Computed values

We ran r2SCAN on V2WOs (Fm-3m) and found that its reflectance (λ = 450 nm) is 58 %, its reflectance (λ = 550 nm) is 59 %, its reflectance (λ = 633 nm) is 57 % and its reflectance (λ = 650 nm) is 57 %.
We ran r2SCAN on Nb5Co4Ge (No. 12) and found that its formation energy from the elements is -0.18 eV/atom.
We ran r²SCAN shifted to the HSE06 gap on Sr2Zn3As2O2 (No. 139) and found that its theoretical absorption onset energy minus bandgap is 0.36 eV, its energy at which direct absorption first reaches 10 per micrometre is 3.33 eV, its direct contribution to the absorption coefficient at 589 nm is 1.7 per μm and its ideal solar cell efficiency for a 0.5 μm thick absorber with direct absorption only is 19.7 %.
When YbRh3B2 (No. 191) is calculated with r2SCAN (remark: metallic, and in good metals electrons carry most of the heat), the Pugh's ratio B/G is 1.91, the longitudinal elastic wave velocity (vl) is 5.84 km s⁻¹, the transverse sound velocity is 3.24 km s⁻¹, the average sound velocity is 3.61 km s⁻¹, the characteristic Debye temperature Θ is 457 K and the minimal lattice thermal conductivity (k_min) is 1.2 W/m-K.
We ran r2SCAN on Sm3Ga2Sn3 (No. 63) and found that its formation energy from the elements is -0.77 eV/atom.
We ran MN15-L on FeAgO4 (No. 82) and found that its density of electronic states g(E) within roughly 0.2 eV on either side of the Fermi level is 0.406 states/eV per atom, its spin polarization ratio near the Fermi energy is 52.82 % and its maximum site-projected spin moment is 1.511 Bohr magnetons.
We ran r2SCAN on Hg2ZnS3 (No. 156) and found that its electron Fröhlich parameter αe is 0.326, its electron polaron stabilization energy is 9.1 meV, its polaron-renormalized electron effective mass is 0.065 m₀, its hole–LO-phonon Fröhlich coupling αh is 0.978, its h⁺ polaron binding energy is 28 meV and its mean longitudinal optical phonon energy is 28 meV.
When PbI2 (P3m1) is calculated with r²SCAN+rVV10, the theoretical electronic band gap of a single layer is 2.95 eV, the theoretical minimum direct band gap of the monolayer is 3.30 eV and the theoretical monolayer bandgap with SOC is 2.12 eV.
We ran r²SCAN+rVV10 on K2Li2USe4 (C2/m) (at 300 K) and found that its median speed of heat-carrying phonons along the highest-κ direction is 1.4 km s⁻¹ and its median lifetime of heat-carrying phonons along the direction of highest thermal conductivity is 9.1 ps.
We ran r2SCAN on KBiF6 (Ia-3) and found that its stiffness matrix element C11 is 23.6 GPa, its stiffness matrix element C12 is 14.9 GPa and its stiffness matrix element C44 is 11.5 GPa.
When Rb3P (P6/mmm) is calculated with LDA, the formation energy from the elements is -0.16 eV/atom.
When a substitutional Ge impurity at the Zr site in glassy Zr–O (33.3 at.% Zr and 66.7 at.% O) (average over sites) is calculated with HSE06 (remark: this method failed its lab check; a learned potential made the glass), the effective Hubbard U in charge state -1 is -1.58 eV.
When N on O's site in Ti(SeO3)2 (P21/c) (site 4e at 0.26 0.16 0.17, in the growth that favours it most) is calculated with r²SCAN with HSE06 band edges (remark: further charges may be stable), the defect formation energy at the valence band maximum (q = +1) is 3.30 eV, the defect formation energy at the valence band maximum (q = 0) is 4.36 eV and the defect formation energy at the valence band maximum (q = -1) is 6.05 eV.
We ran r2SCAN on Ba8Sb (No. 139) and found that its electronic density of states at the Fermi level N(EF) is 0.74 per eV per atom.
We ran r2SCAN on ScRhIr2B2 (Cmmm) and found that its modulus of rigidity (G) is 131 GPa, its E-modulus is 337 GPa, its negative ratio of transverse to axial strain is 0.28, its density ρ is 12 g/cm³, its hydrostatic bulk modulus is 259 GPa and its universal anisotropy index A^U is 0.08.
When Se vacancy in CuBSe2 (Pna21) (site 4a at 0.11 0.14 0.61) is calculated with HSE06 (remark: further charges may be stable), the charge-state transition level (2+/0) referenced to the VBM is 0.48 eV, the charge-state transition level (2+/0) under the CBM is 2.12 eV, the charge-state transition level (0/2-) referenced to the VBM is 1.08 eV and the charge-state transition level (0/2-) under the CBM is 1.53 eV.
When Y5AuZn4 (No. 123) is calculated with r2SCAN, the ε2^inter(3 eV) is 12 and the ε2^inter(5 eV) is 4.9.
We ran v2-sregTM on B2 TiRu (No. 221) and found that its theoretical E_gap is 0.00 eV. In experiments on it, the band gap is 0 eV (B2, a metal, no gap).
We ran r2SCAN on TaPd5Pt6 (No. 71) and found that its modulus of rigidity (G) is 74.7 GPa, its E-modulus is 203 GPa, its negative ratio of transverse to axial strain is 0.36, its density ρ is 17.1 g/cm³, its hydrostatic bulk modulus is 234 GPa and its universal anisotropy index A^U is 0.82.
When KPu2SnCl8 (No. 10) is calculated with r²SCAN+U, the current spin polarisation P is 100 %.
When Sr2MgPt4Ge3 (No. 115) is calculated with r2SCAN, the bulk modulus is 103 GPa.
When ZrPt6In (No. 123) is calculated with r2SCAN, the n(Zr 4d) per atom summed over filled states is 2.9, the mean energy of the filled zirconium 4d states measured from the Fermi level is -3.72 eV, the n(Pt 5d) per atom summed over filled states is 9.0, the mean energy of the filled platinum 5d states measured from the Fermi level is -3.38 eV, the n(In 5s) per atom summed over filled states is 1.2 and the mean energy of the filled indium 5s states measured from the Fermi level is -6.35 eV.
When antiperovskite Yb3SnO (No. 221) is calculated with r2SCAN, the bare conduction-electron plasma energy Ep is 0.93 eV, the lowest bulk plasmon energy is 9.74 eV, the solar-weighted absorptance of an optically thick sample is 57 %, the VLT (10 nm film) is 37 % and the ⟨ε2^inter⟩ (800–2500 nm) is 18.
When Al2V4O9 (C2/c) is calculated with r²SCAN+U, the convex hull distance ΔE_hull is 30 meV per atom and the density ρ is 4.63 g/cm³.